Computed values

Crystal & Symmetry & System & Theory & Remark & Result \\
\hline
KErO2 & R-3m, no. 166 & K vacancy & r²SCAN with HSE06 band edges & further charges may be stable; 4f levels left out & ε(0/1−) − Ev 0.95 eV; Ec − ε(0/1−) 4.69 eV \\
NbVO5 & Pnma & electrons & HSE06 + SOC & - & Seebeck coefficient S at T = 900 K and doping concentration 1e+18 cm⁻³ -667 uV/K; Seebeck coefficient S at T = 900 K and doping concentration 1e+19 cm⁻³ -469 uV/K; Seebeck coefficient S at T = 900 K and doping concentration 1e+20 cm⁻³ -277 uV/K; Seebeck coefficient S at T = 900 K and doping concentration 1e+21 cm⁻³ -122 uV/K \\